## HgCdS2 (space group P-4m2), temperature: 300, grain: 50
Boltzmann equation in PET-MAD, on a structure that the potential relaxed and DFT didn't results
κ_l,avg (grain size 50 nm, 300 K, MLIP-BTE): 0.77 W/(m K)